formula	space group	functional	CBM effective mass [m_e]
La3Si2O7Cl3	P2_1	r2SCAN	34.00